Simulation summary

gold selenide (Au$_2$Se) [P4/nmm, no. 129]
functional: r²SCAN+rVV10
remark: may be too low, without LO-TO splitting
upper limit of the phonon spectrum: 234 1/cm